crystal, space group, functional, result
AsNaNiO4, R-3, r2SCAN+U, shortest As–O bond length 1.65 Å; shortest Ni–O bond length 2.05 Å; shortest Na–O bond length 2.21 Å
Ga4GeSb2Se, I-42m, r2SCAN+rVV10, shortest Ga–Ge bond length 2.45 Å; shortest Ga–Se bond length 2.59 Å; shortest Ga–Sb bond length 2.61 Å
AgMnP2Se6, C2, r2SCAN+rVV10, shortest P–Se bond length 2.19 Å; shortest Mn–Se bond length 2.62 Å; shortest Ag–Se bond length 2.83 Å
La2GeBrCl, P3m1, r2SCAN+rVV10, shortest La–Cl bond length 2.93 Å; shortest La–Ge bond length 3.05 Å; shortest La–Br bond length 3.11 Å
AgPdRh2Sc4, R-3m, r2SCAN, shortest Sc–Pd bond length 2.80 Å; shortest Sc–Rh bond length 2.80 Å; shortest Sc–Ag bond length 2.86 Å
Cs2InBr5, I4mm, r2SCAN+rVV10, shortest In–Br bond length 2.53 Å; shortest Cs–Br bond length 3.76 Å
Br8In2NpSr, P2/m, r2SCAN+rVV10, shortest Np–Br bond length 2.71 Å; shortest Sr–Br bond length 3.01 Å; shortest In–Br bond length 3.02 Å
Al4Ba3Zn2, P-6m2, r2SCAN, closest Al–Al contact distance 2.61 Å; shortest Zn–Al bond length 2.61 Å; closest Zn–Zn contact distance 2.61 Å; shortest Ba–Zn bond length 3.63 Å
Ga4Ge2Yb, I4cm, r2SCAN, shortest Ga–Ge bond length 2.45 Å; closest Ga–Ga contact distance 2.52 Å; shortest Yb–Ge bond length 2.89 Å
Au6Sn5Sr3, Pmmn, r2SCAN, shortest Au–Sn bond length 2.74 Å; closest Au–Au contact distance 2.82 Å; shortest Sr–Au bond length 3.32 Å
S5SeSr6, C2/m, r2SCAN+rVV10, shortest Sr–S bond length 2.98 Å; shortest Sr–Se bond length 3.07 Å
ordered Hf0.5Ti0.5Sb0.5As0.5, P-3m1, r2SCAN, shortest Ti–As bond length 2.56 Å; shortest Hf–As bond length 2.65 Å; shortest Ti–Sb bond length 2.83 Å
S4SnZn2, I-42m, r2SCAN, shortest Zn–S bond length 2.34 Å; shortest Sn–S bond length 2.41 Å
C13H21BrMgO, P-1, r2SCAN+rVV10, shortest H–C bond length 1.09 Å; closest C–C contact distance 1.39 Å; shortest C–O bond length 1.45 Å; shortest Mg–O bond length 2.03 Å; shortest Mg–Br bond length 2.55 Å
O3Pd2Rb, R-3m, r2SCAN, shortest Pd–O bond length 2.03 Å; shortest Rb–O bond length 2.79 Å
AgPt2Sc4Zn, R-3m, r2SCAN, shortest Sc–Pt bond length 2.83 Å; shortest Sc–Zn bond length 2.85 Å; shortest Sc–Ag bond length 2.88 Å
Ag2Cl8NiPb, P2/m, r2SCAN+U+rVV10, shortest Ni–Cl bond length 2.39 Å; shortest Ag–Cl bond length 2.53 Å; shortest Pb–Cl bond length 2.72 Å
KMgO4V, R-3, r2SCAN, shortest V–O bond length 1.68 Å; shortest Mg–O bond length 2.07 Å; shortest K–O bond length 2.68 Å
B9NSc, R-3m, r2SCAN, shortest B–N bond length 1.51 Å; closest B–B contact distance 1.70 Å; shortest Sc–N bond length 2.18 Å
TlIrIO6, P312, r2SCAN, shortest I–O bond length 1.94 Å; shortest Ir–O bond length 1.99 Å; shortest Tl–O bond length 2.82 Å
Pd3Rh2Ti4, C2/m, r2SCAN, shortest Ti–Pd bond length 2.59 Å; shortest Ti–Rh bond length 2.60 Å
BiCaO6Pu, P-31c, r2SCAN, shortest Pu–O bond length 2.01 Å; shortest Bi–O bond length 2.34 Å; shortest Ca–O bond length 2.42 Å
Hf2TiZn6, P6/mmm, r2SCAN, closest Zn–Zn contact distance 2.44 Å; shortest Ti–Zn bond length 2.88 Å; shortest Hf–Zn bond length 2.91 Å
Cu5AuAl2, Pbam, r2SCAN, closest Cu–Cu contact distance 2.54 Å; shortest Cu–Al bond length 2.55 Å; shortest Cu–Au bond length 2.65 Å